First-principles data

Crystal, Space group, Functional, Computed band gap of the monolayer [eV]
Ta6O19Te2, "P63/m, hexagonal", DFT-HSE06, 4.66
ZrSeS2, "P21/m, monoclinic", r2SCAN+rVV10, 0.94
UGeSe4, P2/m, DFT-HSE06, 0.93
CdClF, "R-3m, rhombohedral", DFT-HSE06, 4.84